Q: What does r2SCAN with spin–orbit coupling give for black phosphorus (remark: The undoped crystal's own electrons and holes change the coefficient by 10 μV/K or more up to 10¹⁹ per cm³ at 300 K, up to 10¹⁹ at 600 K and up to 10²⁰ at 900 K, and the second set's often at heavier doping and lower temperature too. Those values, of which some even have their sign reversed, hang on the gap, and on giving electrons and holes the same relaxation time. r2SCAN can close a real gap. HSE06 gives these bands a gap of 0.41 eV)?
A: The S (undoped, 300 K) is -1 μV/K, the S (undoped, 600 K) is -18 μV/K and the S (undoped, 900 K) is -36 μV/K.

Task: estimate the r2SCAN+rVV10 result for C19H12INO [P21].
Answer: m_h* (4° from a) 5.9 m0, hole mass along the b-axis 36 m0 and effective mass of holes at 4° to the ab-plane normal 39 m0